1. iron aluminum oxide (Fe6Al2O) (Fm-3m), spins parallel: LDA net magnetization 0.6 Bohr magnetons per atom